{"formula": "La2MgNi3Ga4", "sg": "No. 115", "xc": "DFT (r2SCAN)", "shear modulus [GPa]": 29.9, "modulus of elasticity [GPa]": 80.6, "Poisson ratio": 0.35, "ρ_calc [g/cm3]": 6.77, "bulk modulus under hydrostatic loading [GPa]": 89.9, "universal anisotropy": 0.87}
{"formula": "Cs5USe5", "sg": "No. 12", "xc": "r2SCAN+rVV10", "mean Bader charge on cesium atoms [e]": 0.76, "mean Bader charge on uranium atoms [e]": 2.04, "mean Bader charge on selenium atoms [e]": -1.17}